Simulation summary

[r²SCAN] Hf-Co-Ni-Ga compound HfCoNiGa (F-43m): plasma frequency = 3.52 eV, rms Fermi velocity = 5.85 ×10⁵ m/s, resistivity times mean free path = 25.3 ×10⁻¹⁶ Ω m², spin polarisation of current = 98 %